Computed values

- RhAs₂ (space group #14): r2SCAN+rVV10 mass per unit volume 8.09 g/cc, energy relative to competing phases -70 meV atom⁻¹, atomization energy per atom 4.56 eV atom⁻¹ [measured: density 8.15 g/cm³ (arsenopyrite, 298 K)]